First-principles data

## Pb2CdUO8 (space group Pmmm, No. 47)
r2SCAN meta-GGA results
high-frequency relative permittivity used in polaron modelling: 5.90
static relative permittivity εs entering the polaron model: 16.1
mode-averaged longitudinal polar-optical phonon energy: 53 meV